crystal & space group & method & unit cell volume [Å³] & number of atoms in the cell \\
\hline
TaSiC2 & P3m1, No. 156 & MACE-MPA-0 (machine-learned potential) & 141.0 & 12 \\